First-principles data

Calculations on A15 Fe with DFT-r2SCAN yield an absorption of a small sphere in water (400 to 700 nm) of 14 μm²/μm³ and an absorption of a small sphere in water (700 to 1350 nm) of 5.7 μm²/μm³.
With r²SCAN with HSE06 band edges, we obtain for fluorine substituting for oxygen in Ge3O4 in P4_2/mbc, No. 135 (at (0.33, 0.83, 0.25), Wyckoff 8g, synthesis conditions most conducive to this defect) a formation energy with Fermi level in mid gap of 0.96 eV.
Calculations on In2GaTe3 in P-3m1 (+1% biaxial strain in the (0001) plane) with DFT-PBEsol yield a density of states within about 0.2 eV of the Fermi level of 0.388 states/eV per atom, a Drude plasma energy (mean over directions) of 5.759 eV, a Drude plasma energy (in the basal plane) of 5.779 eV, a resistivity times mean free path, ρλ (mean over directions) of 14.46 10⁻¹⁶ Ω m², a resistivity times mean free path, ρλ (in the basal plane) of 14.26 10⁻¹⁶ Ω m² and a resistivity times mean free path, ρλ (along c) of 14.89 10⁻¹⁶ Ω m².
Calculations on Bi2In4S9(101) covered by RbF(100), lattice match 2 with r²SCAN+rVV10 with HSE06 band edges yield a valence offset (film less substrate) of -2.49 eV and a conduction offset (film less substrate) of 2.95 eV.
With DFT-r2SCAN, we obtain for CuAuSe3S in P2_1/m, No. 11 an energy above hull of 28 meV/atom, a cohesive energy of 3.09 eV/atom, a density of 6.75 g/cm³ and a formation energy with spin-orbit coupling of -0.118 eV/atom.
Calculations on vanadium substituting for palladium in sodium palladium oxide (Na2PdO2) in Immm, No. 71 (growth conditions most conducive to defect formation) with r²SCAN with HSE06 band edges yield a formation energy with Fermi level in mid gap of 4.62 eV.
Calculations on C36 TaCo2 with DFT-r2SCAN yield a states at the Fermi level per eV per atom of its element (Ta 5d) of 1.49 and a states at the Fermi level per eV per atom of its element (Co 3d) of 0.96.
With DFT-r2SCAN, we obtain for scandium uranium sulfide (ScUS3) in Cmcm, No. 63 a sizes of spin moments (with spin-orbit coupling, U) of 2.30 μB.
Calculations on Ag2Al2GeS6 in C2/m, No. 12 with DFT-r2SCAN yield a nearest neighbours (Ag–S) of 2.38 Å, a nearest neighbours (Al–S) of 2.39 Å and a nearest neighbours (Ge–S) of 2.40 Å.
Calculations on manganese zinc gallium germanide (Mn4ZnGa3Ge4) in Amm2, No. 38 with DFT-r2SCAN yield a mean distance from Zn to its 9 nearest neighbours of 2.725 Å.
With r²SCAN+rVV10, we obtain for glassy AsTeSe (atomic ratio As:Te:Se = 28:65:7) (remark: a learned potential made the glass; its conductivities tend to be high) a Cahill-Pohl minimum thermal conductivity at 300 K of 0.24 W/(m K), a Cahill-Pohl minimum thermal conductivity at high temperature of 0.24 W/(m K), a longitudinal speed of sound of 2.17 km/s and a transverse speed of sound of 1.16 km/s.
With DFT-HSE06, we obtain for the Ti-Nb compound TiNb in Fd-3m, No. 227 a lowest optical phonon at the zone centre (negative if imaginary) of -127.5 cm⁻¹.
With DFT-r2SCAN, we obtain for strontium molybdenum oxide (Sr3MoO6) in P2_1/c, No. 14 an electron Frohlich coupling of 3.24, an electron polaron binding of 216 meV, an electron polaron mass of 2.4 m_e and a mean longitudinal polar phonon of 64 meV.
With r²SCAN with HSE06 band edges, we obtain for a sulfur interstitial in ordered Cd0.5Zn0.5S in Pna2_1, No. 33 (growth conditions most conducive to defect formation) a formation energy with Fermi level at valence band top (charge +3) of 1.34 eV, a formation energy with Fermi level at valence band top (charge +2) of 0.83 eV, a formation energy with Fermi level at valence band top (charge +1) of 1.10 eV, a formation energy with Fermi level at valence band top (charge 0) of 1.78 eV and a formation energy with Fermi level at valence band top (charge -2) of 7.05 eV.
With DFT-r2SCAN, we obtain for O-form P2O5 (temp. 300 K) a cubic forces at classical thermal displacements percent of harmonic of 13.
Calculations on ordered InTe0.5Se2.5 in P3m1, No. 156 with r²SCAN+rVV10 yield a volume of 27 Å³/atom.
Calculations on C5H5ClN2 in P21/c with r²SCAN+rVV10 yield a mean Bader charge (C) of 0.34 e, a mean Bader charge (H) of 0.24 e, a mean Bader charge (N) of -1.31 e and a mean Bader charge (Cl) of -0.25 e.
With DFT-r2SCAN, we obtain for Sr2Ni4GeP3 in P4mm an absorption of a small sphere in water (400 to 700 nm) of 29 μm²/μm³ and an absorption of a small sphere in water (700 to 1350 nm) of 8.1 μm²/μm³.
Calculations on TiN(100) on LaOCl(001) with r²SCAN+rVV10 with HSE06 band edges (remark: this method failed a lab check: a barrier's change between two metals on one substrate) yield an electron barrier of 0.474 eV and a hole barrier of 5.13 eV.
Calculations on free carriers (electrons) in ordered Mg0.25Hg0.25Cd0.5S in I-42m, No. 121 with HSE06 with spin–orbit coupling yield a highest power factor over relaxation time (300 K) of 1.8 ×10¹⁰ W/(m K² s), a highest power factor over relaxation time (600 K) of 4.9 ×10¹⁰ W/(m K² s) and a highest power factor over relaxation time (900 K) of 8.7 ×10¹⁰ W/(m K² s).
Calculations on TiPd6Te in P4/mmm with DFT-r2SCAN yield a states at the Fermi level per eV per atom of its element (Ti 3d) of 0.92, a states at the Fermi level per eV per atom of its element (Pd 4d) of 0.37, a states at the Fermi level per eV per atom of its element (Te 5s) of 0.029 and a states at the Fermi level per eV per atom of its element (Te 5p) of 1.07.
Calculations on the Hf-Ta-Ga compound HfTaGa in Ima2, No. 46 with DFT-r2SCAN yield an elastic constant (C11) of 308 GPa, an elastic constant (C12) of 96.7 GPa, an elastic constant (C13) of 98.1 GPa, an elastic constant (C22) of 275 GPa, an elastic constant (C23) of 110 GPa and an elastic constant (C33) of 274 GPa.
Calculations on barium strontium scandium oxide (Ba2SrSc2O6) in I4/mmm, No. 139 with DFT-r2SCAN yield a shear modulus of 52.9 GPa, a Young's modulus of 136 GPa, a Poisson ratio of 0.29, a density of 5.18 g/cm³, a hydrostatic bulk modulus of 105 GPa and a universal anisotropy index of 0.61.
Calculations on SrIn4Bi2 in C2/m with DFT-HSE06 yield a lowest optical phonon at the zone centre (negative if imaginary) of 28.42 cm⁻¹.
Calculations on the Sc-Ru-Rh compound Sc2RuRh in Fm-3m, No. 225 with DFT-r2SCAN yield an elastic constant (C11) of 273 GPa, an elastic constant (C12) of 92.4 GPa and an elastic constant (C44) of 55.5 GPa.
Calculations on Na2O in Fm-3m with DFT-HSE06 yield a theoretical least direct gap of 3.47 eV, a density of 2.46 g/cm³ and an energy above competing phases of -344 meV/atom. As measured, it has a density of 2.36 g/cm³.
Calculations on a neutral missing palladium atom (12-fold site) in Pd6Sb2P in P31m, No. 157 (supercell of 27 atoms) with r²SCAN+rVV10 yield a density of states within about 0.4 eV of the Fermi level of 0.503 states/eV per atom.
Calculations on the Ru-Ir-Co compound RuIr3Co3 in P6_3/m, No. 176 with DFT-r2SCAN yield a density of states within about 0.4 eV of the Fermi level of 1.090 states/eV per atom, a spin polarisation near the Fermi level of 0.89 % and a largest spin moment on one atom of 1.896 μB.
Calculations on indium molybdenum oxide (InMoO4) in Cmmm, No. 65 with r²SCAN+rVV10 yield a formation energy of -2.0 eV/atom.
Calculations on cesium mercury fluoride (CsHgF6) in C2/m, No. 12 with DFT-r2SCAN yield an energy above hull of 54 meV/atom, a cohesive energy of 2.23 eV/atom, a density of 4.67 g/cm³ and a formation energy with spin-orbit coupling of -1.454 eV/atom.
With DFT-r2SCAN, we obtain for lead palladium oxide (PbPd2O4) in I4_1/a, No. 88 a nearest neighbours (Pd–O) of 2.00 Å and a nearest neighbours (Pb–O) of 2.34 Å.
With r²SCAN with spin–orbit coupling, we obtain for free carriers (electrons) in IrSF in P3m1, No. 156 (remark: The undoped crystal's own electrons and holes change the coefficient by 10 μV/K or more up to 10¹⁸ per cm³ at 900 K, and the second set's often at heavier doping and lower temperature too. Those values hang on the gap, and on giving electrons and holes the same relaxation time. r2SCAN usually makes a gap too narrow. HSE06 gives these bands a gap of 1.90 eV) a Seebeck coefficient at 600 K (doping 1e+18 per cm³) of -785 μV/K, a Seebeck coefficient at 600 K (doping 1e+19 per cm³) of -586 μV/K, a Seebeck coefficient at 600 K (doping 1e+20 per cm³) of -388 μV/K and a Seebeck coefficient at 600 K (doping 1e+21 per cm³) of -192 μV/K.